r²SCAN gives Pd4Ag2MgZn [P4/mmm] a cell volume (8 atoms) of 122.6 Å³ and a volume per atom of 15.32 Å³.
GGA-PBE predicts that ordered Sn0.375Ge0.625 [Cm] has a cell volume (16 atoms) of 456.3 Å³.
r²SCAN predicts that AgPdAuO4 [Imma] has a cell volume (28 atoms) of 373.5 Å³ and a volume per atom of 13.34 Å³.
r²SCAN predicts that TiNbTaAl5 [P4/mmm] has a cell volume of 129.1 Å³ and a number of formula units Z of 1.
r2SCAN+rVV10 gives La5C2I9 [Iba2] a cell volume of 2324 Å³ and a number of atoms in the cell of 64.
HSE predicts that AlBiO2 [C2/m] has a cell volume (Z = 2) of 108.3 Å³.
r²SCAN predicts that LiSi8 [P-6m2] has a cell volume of 165.7 Å³, a number of atoms in the cell of 9 and a volume per atom of 18.41 Å³.
r2SCAN+D3(BJ) predicts that Sr2UCdO6 [Fm-3m] has a cell volume (40 atoms) of 615.5 Å³ and a volume per atom of 15.39 Å³.
r²SCAN gives ScPd2In2 [R-3m] a cell volume (hexagonal axes, Z = 3) of 279.1 Å³.
PET-OMat-S (machine-learned potential) gives Cu3Ni3In2Sb2 [Pmm2] a cell volume of 166.2 Å³ and a number of atoms in the cell of 10.
MACE-MPA-0 (machine-learned potential) predicts that GaVS4 [Cmmm] has a cell volume (Z = 2) of 227.5 Å³ and a volume per atom of 18.96 Å³.
GGA-PBE predicts that Ag2HCl [R-3m] has a cell volume (hexagonal axes, 12 atoms) of 188.9 Å³ and a volume per atom of 15.74 Å³.